RhC6N6H3 (P-31m), +1.2% biaxial strain in the (0001) plane
functional: HSE06+BSE
RI at 589 nm (incl. excitons): 1.762